Computed values

According to DFT (r2SCAN), the NiGa/CdSe (10-10) interface has an areal energy density of the interface of 0.96 J m⁻². At the r2SCAN+rVV10 level, LaBi3Se6 (space group P21/m) shows an atomic volume of 29.2 Å³ per atom. According to r2SCAN+rVV10, a W (110) (Im-3m)/La10Si8O3 (10-10) (P6/mmm) stack has an interfacial work of separation of 3.07 J m⁻², a smallest cross-interface atomic separation of 2.51 Å and a contact potential difference Φ(W) − Φ(La10Si8O3) of 2.08 eV. According to hybrid DFT (HSE06), the Sr 3d5/2 core level of SrSi2O5 (space group Cmce, orthorhombic) has an E_B measured from E_VBM of 130.08 eV. At the DFT (r2SCAN) level, MoVZnO4 (space group C2/c, monoclinic) shows a T_MF of 894 K, a paramagnetic Curie temperature θ_p of -769 K, a bandwidth of the spin-wave dispersion of 252 meV and a highest magnon speed of 62 km/s. According to DFT (r2SCAN), ZnRh2Si (space group Fm-3m, cubic) has an ε″ (interband, 3 eV) of 10 and an ε″ (interband, 5 eV) of 6.1. At the r2SCAN+rVV10 with HSE06 band edges level, AlSb (110) (F-43m) with a Cu2ZnSiS4 (010) (Pmn2_1) overlayer shows a valence band offset ΔE_v (positive if lower in AlSb) of -0.919 eV and a conduction band offset ΔE_c (positive if lower in AlSb) of 0.227 eV. According to r2SCAN+U, PuCoPb2O6 (space group C2/m, monoclinic) has an unsigned on-site spin magnetic moment (Co, w/ SOC) of 2.56 μB, an unsigned on-site spin magnetic moment (Pu, w/ SOC) of 1.91 μB and a net μ_spin (SOC) of 4.87 μB per formula unit. At the r2SCAN-L level, Nb3Pb2 (space group P4/mbm) shows a N(E) within ~0.2 eV of E_F of 0.744 states/eV per atom. According to DFT-PBEsol, AgCo2Zr2 (space group Immm, orthorhombic) (in the Zr2Co2Cu lattice) has a N(E) within ~0.2 eV of E_F of 0.859 states/eV per atom. At the DFT (r2SCAN) level, Ra2AmSnO6 (space group Fm-3m) shows a J_s of 0.37 T. At the r2SCAN+rVV10 level, GaAl3Sb2As2 (space group C2) shows a calculated E_g^dir of 1.52 eV. At the hybrid DFT (HSE06) level, the Bi_{Si}–Cl_{i} pair in diamond cubic Si (remark: Bi_Si–Cl_i(+2) is lower with its parts further apart) shows a binding energy of the complex (positive if bound) for Bi_{Si}^{1+} + Cl_{i}^{1+} → (Bi_{Si}–Cl_{i})^{2+} of -0.46 eV. According to r2SCAN+rVV10, amorphous Al-Si-Hf-O (cation ratio Al:Si:Hf = 62:29:9) (remark: a learned potential made the glass) has a density of 3.521 g/cm^3, a modulus of elasticity of 118.843 GPa, an average cation coordination of 4.507, a mean nearest-neighbour bond distance of 1.801 Å and an energy of formation ΔE_f of -3.158 eV atom⁻¹. At the DFT (r2SCAN) level, Sn4Ni3Th3 (space group I-43d, cubic) shows a density of 9.94 g/cm^3, a ΔE vs. competing phases of 20 meV/atom, a cohesive energy of 5.12 eV atom⁻¹ and a DOS at the Fermi level of 1.08 per eV per atom. According to DFT (r2SCAN), Ca10Sb4O3 (space group I4/mmm) has a R(450 nm) of 29 %, a R(550 nm) of 20 %, a R(633 nm) of 15 % and a R(650 nm) of 15 %. At the hybrid DFT (HSE06) level, PtFe2Cl8 (space group C2/m, monoclinic) shows a magnitude of the largest Fe magnetic moment within atomic spheres of 3.88 μB and a magnitude of the largest Cl magnetic moment within atomic spheres of 0.18 μB. At the r2SCAN+U level, LaFeO3 (space group P4mm) shows a mean Bader atomic volume of lanthanum of 18.1 Å^3, a mean Bader atomic volume of iron of 6.8 Å^3 and a mean Bader atomic volume of oxygen of 11.9 Å^3. According to r2SCAN with HSE06 band edges, the v_{S} defect in chalcopyrite AlCuS2 has a ZPL for capture of a valence-band hole (initial charge state -1) of 2.23 eV, a reorganization energy for hole capture by the q = -1 defect of 0.31 eV, an average phonon energy for hole capture in charge state -1 of 31 meV, a HR factor S, lower limit (h⁺ capture, charge state -1) of 10.2, a classical hole capture barrier (q = -1) of 2.91 eV and an emission peak energy for radiative hole capture in charge state -1 of 1.91 eV. At the r2SCAN+rVV10 level, ZnCaSrSbAs (space group Cmc2_1, orthorhombic) shows a per-axis rms displacement of Sr atoms from equilibrium at 298 K of 0.108 Å, a per-axis rms displacement of Ca atoms from equilibrium at 298 K of 0.096 Å, a per-axis rms displacement of Zn atoms from equilibrium at 298 K of 0.113 Å, a per-axis rms displacement of Sb atoms from equilibrium at 298 K of 0.094 Å and a per-axis rms displacement of As atoms from equilibrium at 298 K of 0.088 Å. According to r2SCAN+U, Cs2Rb3PuO6 (space group C2/m) has a hull distance of 13 meV/atom and a density of 5.42 g/cm^3. According to DFT-PBEsol, SnCdCs2I6 (space group Fm-3m, cubic) has an atomic volume of 43.5 Å³ per atom. At the DFT (r2SCAN) level, LaBaNaBr6 (space group P3, trigonal) (remark: doubtful) shows a directional harmonic mean hole mass ⟨1/m_h*⟩⁻¹ of 0.916 mₑ. At the DFT-PBEsol level, SnZnTi2 (space group I4/mmm, tetragonal) (remark: without LO-TO splitting) shows a highest optical phonon frequency at Γ of 264 cm⁻¹. At the r2SCAN+SOC level, electrons in SnBa (space group Cmcm, orthorhombic) (remark: The undoped crystal's own electrons and holes change the coefficient by 10 μV/K or more up to 10²¹ per cm³ at 300 K, up to 10²¹ at 600 K and up to 10²¹ at 900 K, and the second set's often at heavier doping and lower temperature too. Those values hang on the overlap, and on giving electrons and holes the same relaxation time. r2SCAN can close a real gap. HSE06 gives these bands no gap) shows a 600 K Seebeck coefficient when doped to 1e+18 carriers per cubic centimeter of -8 uV/K, a 600 K Seebeck coefficient when doped to 1e+19 carriers per cubic centimeter of -8 uV/K, a 600 K Seebeck coefficient when doped to 1e+20 carriers per cubic centimeter of -11 uV/K and a 600 K Seebeck coefficient when doped to 1e+21 carriers per cubic centimeter of -37 uV/K. According to r2SCAN with HSE06 band edges, Dy on La's site in tetragonal LaVO4 (space group I41/amd) (in the growth that favours it most) has a defect formation energy at mid-gap of 0.38 eV. According to r2SCAN+U, Nb2MnMg2O8 (space group C2/c, monoclinic) (calculated at 600 K) has a cubic force at classical thermal amplitudes (% of harmonic) of 21, a four-phonon percentage of the total scattering rate of heat-carrying phonons of 12 and a percentage of lattice thermal conductivity from wave-like tunnelling of 32. At the r2SCAN+SOC level, SnZrTe4 (space group Cmc2_1, orthorhombic) (remark: The undoped crystal's own electrons and holes change the coefficient by 10 μV/K or more up to 10¹⁹ per cm³ at 600 K and up to 10²⁰ at 900 K, and the second set's often at heavier doping and lower temperature too. Those values hang on the gap, and on giving electrons and holes the same relaxation time. r2SCAN usually makes a gap too narrow. HSE06 gives these bands a gap of 0.50 eV) shows an undoped electrical conductivity over relaxation time along the a axis at 300 K of 0.0087 ×10¹⁸ per Ω m s, an undoped electrical conductivity over relaxation time along the a axis at 600 K of 0.34 ×10¹⁸ per Ω m s, an undoped electrical conductivity over relaxation time along the a axis at 900 K of 1.5 ×10¹⁸ per Ω m s, an intrinsic σ/τ along b at 300 K of 0.0046 ×10¹⁸ per Ω m s, an intrinsic σ/τ along b at 600 K of 0.17 ×10¹⁸ per Ω m s and an intrinsic σ/τ along b at 900 K of 0.70 ×10¹⁸ per Ω m s. According to DFT (r2SCAN), PdCoYGe2 (space group I-4m2, tetragonal) has a largest sphere-integrated spin magnetic moment of 1.56 μB. At the DFT (r2SCAN) level, Nb3LaSr3O12 (space group R3, rhombohedral) shows a shear modulus of elasticity of 62.7 GPa, a modulus of elasticity of 162 GPa, a ν of 0.29, a density of 5.71 g/cm^3, a bulk modulus of 125 GPa and a universal elastic anisotropy index of 0.58. At the DFT (r2SCAN) level, CuNd3SiS7 (space group P6_3, hexagonal) (calculated at 600 K) shows a κ_L along a of 1.2 W m-1 K-1, a LTC along the b-axis of 1.2 W m-1 K-1 and a lattice part of the thermal conductivity along c of 1.6 W m-1 K-1. At the DFT (r2SCAN) level, In2PtCa8 (space group C2/m, monoclinic) shows a shortest nearest-neighbor distance of 2.929 Å.